DFT results

Q: What does r2SCAN+rVV10 give for K2Pb3(CO3)3F2 in P6_3/mmc?
A: The single-crystal elastic constant C11 is 108 GPa, the single-crystal elastic constant C12 is 59.6 GPa, the single-crystal elastic constant C13 is 25.3 GPa, the single-crystal elastic constant C33 is 80.5 GPa and the single-crystal elastic constant C44 is 15.4 GPa.

Q: What does AM05 give for ordered LiAl0.5Ga0.5Se0.5Te1.5 in P1?
A: The calculated band gap is 1.92 eV.

Task: estimate the PBEsol result for Cu2GeSe3 in Cc (remark: without LO-TO splitting).
Answer: top zone-centre optical mode 267 cm^-1

Q: What does Boltzmann equation in the hybrid HSE06 give for Y2ScN3 in P-3m1?
A: The wave-like tunneling fraction of κ_L at 300 K from the Boltzmann transport equation with HSE06 is 3.82 %, the ratio of largest to smallest principal lattice thermal conductivity at 300 K from the phonon Boltzmann equation at the HSE06 level is 1.06, the smallest eigenvalue of κ_lat (HSE06, phonon BTE, T = 300 K) is 11.97 W/mK, the mode-averaged relative phonon linewidth ⟨Γ/ω⟩ (HSE06 + BTE, 300 K) is 2.02 % and the Tr(κ_ph)/3 at 300 K at the HSE06 level is 12.5 W/mK.

Task: estimate the r2SCAN result for Sc4Rh7Si6 in Im-3m.
Answer: unscreened plasma energy of the conduction electrons 2.94 eV, lowest plasmon frequency 18.68 eV, solar absorptance of an opaque sample 50 %, luminous transmittance of a 10 nm thick film 20 % and mean ε2 over 800–2500 nm (interband only, no Drude term) 15

Task: estimate the RPBE result for CsNbB2O6 in Pmn21.
Answer: heat of formation -2.40 eV atom⁻¹

Task: estimate the r2SCAN result for Zr2MnPt in P4/mmm.
Answer: magnitude of the Zr spin magnetic moment with spin-orbit coupling 0.44 μ_B and magnitude of the Mn spin magnetic moment with spin-orbit coupling 3.51 μ_B

Q: What does HSE12s give for the (101) surface of Sr2Pd in I4/mcm (film 5.1 angstroms in thickness)?
A: The D(E) averaged from about 0.2 eV below to about 0.2 eV above E_F is 0.557 states/eV per atom.